Calculated properties

Compound, Symmetry, Theory, Result
BIn₃N₄, R3̄m, r2SCAN, unit cell volume (hexagonal axes) 261.7 Å³; number of atoms in the cell 24
CuNb₂Se₁₂Tl₃, P2₁/c, PBEsol, unit cell volume 1855 Å³; number of formula units Z 4; volume per atom 25.77 Å³
Bi₃S₉Sb₂Sc, P3m1, HSE06+D3, unit cell volume (Z = 1) 373.8 Å³
F₅FrGe₂, I4/mmm, HSE06, unit cell volume 296.0 Å³; number of formula units Z 2
Mn₃Pd₇, Cmmm, r²SCAN+rVV10, unit cell volume 292.6 Å³; number of formula units Z 2
AlGaSe₄Sr, P4/nbm, PBEsol+D3, unit cell volume 357.5 Å³; number of atoms in the cell 14
Pr₂S₅Th, Pnma, r2SCAN, unit cell volume 768.3 Å³; number of formula units Z 4
CaSiP2O8, C2/m, MACE-MPA-0 (machine-learned potential), unit cell volume (Z = 2) 275.0 Å³
ReB2, P63/mmc, HSE06, unit cell volume 105.4 Å³; number of formula units Z 4; volume per atom 8.787 Å³
Zn2GeO4, R-3, r²SCANh, unit cell volume (hexagonal axes) 1662 Å³; number of formula units Z 18
BrFeO₅Te₂, P2₁/c, revTPSS, unit cell volume (72 atoms) 1212 Å³
Ca₂O₆SnTi, Pmm2, PET-OMAD-S (machine-learned potential), unit cell volume (Z = 1) 125.3 Å³
InSb-I, -, PET-OMAD-S (machine-learned potential), unit cell volume 276.8 Å³; number of formula units Z 4
Cd₃SeTe₄Zn₂, I4̄m2, PET-OMat-S+D3(BJ) (machine-learned potential), unit cell volume 614.3 Å³; number of formula units Z 2
Ag₃Sb, P6₃/mmc, r2SCAN, unit cell volume 155.3 Å³; number of formula units Z 2
Heusler FeCo2Ge, Fm-3m, HSEsol, unit cell volume (16 atoms) 181.2 Å³
Ca₃F₈Mg, Immm, PET-MAD-S 1.6+D3(BJ) (machine-learned potential), unit cell volume (24 atoms) 345.7 Å³; volume per atom 14.40 Å³
SSeSn₂, Pmc2₁, r²SCAN+rVV10, unit cell volume 207.6 Å³; number of formula units Z 2
GaAl2As2P, P3m1, r2SCAN, unit cell volume 132.2 Å³; number of formula units Z 1; volume per atom 22.03 Å³
V, Im-3m, PBEsol, unit cell volume (2 atoms) 25.92 Å³
InNd₄S₉Sb, P4₃2₁2, PBE, unit cell volume (120 atoms) 2947 Å³; volume per atom 24.56 Å³
MgTe₂Zn, P3m1, LDA, unit cell volume 120.2 Å³; number of formula units Z 1
GaLuNiSc, I4/mmm, r2SCAN, unit cell volume 293.1 Å³; number of atoms in the cell 16
PtSe, P4₂/mmc, HISS, unit cell volume 85.63 Å³; number of atoms in the cell 4